DFT results

- Sc<sub>2</sub>CuGa (Fm-3m, cubic): r²SCAN lightness (L*) 74, CIELAB a* -2, b* (CIELAB color) 6, chroma in the CIE L*a*b* colour space 7
- LaRh<sub>2</sub>Cu<sub>2</sub>B (Cmm2, orthorhombic): r²SCAN lightness (L*) 78, CIELAB a* -2, b* (CIELAB color) 4, chroma in the CIE L*a*b* colour space 4
- Mn3Ir (P4/mmm): r²SCAN lightness (L*) 78, CIELAB a* 0.00, b* (CIELAB color) 5, chroma in the CIE L*a*b* colour space 5
- La<sub>4</sub>CoNi (P2<sub>1</sub>/m, monoclinic): r²SCAN lightness (L*) 81, CIELAB a* 0.00, b* (CIELAB color) 2, chroma in the CIE L*a*b* colour space 2
- SrAgAs (I4<sub>1</sub>md, tetragonal): r2SCAN+rVV10 lightness (L*) 73, CIELAB a* -3, b* (CIELAB color) 4, chroma in the CIE L*a*b* colour space 5
- Zr<sub>5</sub>Rh<sub>6</sub>In (Immm, orthorhombic): r²SCAN lightness (L*) 72, CIELAB a* 4, b* (CIELAB color) 1, chroma in the CIE L*a*b* colour space 4
- TaVGaC (P63mc): r²SCAN lightness (L*) 74, CIELAB a* -2, b* (CIELAB color) -3, chroma in the CIE L*a*b* colour space 3
- Hf6CoPt2 (Amm2): r²SCAN lightness (L*) 77, CIELAB a* 1, b* (CIELAB color) 2, chroma in the CIE L*a*b* colour space 2
- IrHgIn<sub>3</sub> (Pm-3m, cubic): r²SCAN lightness (L*) 76, CIELAB a* -2, b* (CIELAB color) -5, chroma in the CIE L*a*b* colour space 6
- NiSnSb (Pmn2<sub>1</sub>, orthorhombic): r²SCAN lightness (L*) 83, CIELAB a* 1, b* (CIELAB color) -1, chroma in the CIE L*a*b* colour space 2
- Hf2ZrCo (P4/mmm): r²SCAN lightness (L*) 78, CIELAB a* 0.00, b* (CIELAB color) 4, chroma in the CIE L*a*b* colour space 4
- Ca<sub>8</sub>PtAu<sub>2</sub> (C2/m, monoclinic): r²SCAN lightness (L*) 85, CIELAB a* 0.00, b* (CIELAB color) 3, chroma in the CIE L*a*b* colour space 3